First-principles data

We ran SevenNet-0 (machine-learned potential) on Mg3CdO4 in P3m1 and found that its volume of the unit cell (8 atoms) is 107.1 Å³.
We ran r2SCAN on BaCu₂GeS₄ in P3₁21, #152 and found that its unit cell volume (Z = 3) is 519.1 Å³ and its volume per atom is 21.63 Å³.
When Sc2RuPtGa4 in Amm2 is calculated with r2SCAN, the cell volume (Z = 2) is 268.6 Å³.
We ran PET-OMat-S (machine-learned potential) on Ba₃In₂O₆ in I4/mmm, #139 and found that its unit cell volume is 397.3 Å³ and its number of atoms in the cell is 22.
We ran WC on Pb₄MgSeTe₄ in I4/mmm, #139 and found that its cell volume V is 634.9 Å³, its number of formula units Z is 2 and its volume per atom is 31.74 Å³.
When RbBe₂BO₃F₂ in R32, #155 is calculated with mBEEF, the unit cell volume (hexagonal axes, 27 atoms) is 345.2 Å³.
We ran MACE-MPA-0 (machine-learned potential) on ScInSi2O7 in C2 and found that its unit cell volume is 268.1 Å³, its number of atoms in the cell is 22 and its volume per atom is 12.19 Å³.
We ran r2SCAN+rVV10 on Pt2IrS6 in C2/m and found that its volume of the conventional unit cell (Z = 2) is 344.9 Å³ and its volume per atom is 19.16 Å³.
We ran PBEsol on Sr₂PdSe in R3̄m, #166 and found that its cell volume V (hexagonal axes, Z = 3) is 352.9 Å³.
We ran LDA on MgMoS₄ in P2/c, #13 and found that its cell volume is 231.8 Å³ and its number of formula units Z is 2.
We ran optB86b-vdW on Sc₃VRu₄ in P4/mmm, #123 and found that its unit cell volume (Z = 1) is 123.2 Å³.
When GeSiO₄ in P4̄2₁m, #113 is calculated with MACE-MPA-0 (machine-learned potential), the unit-cell volume is 106.4 Å³, the number of atoms in the cell is 12 and the volume per atom is 8.864 Å³.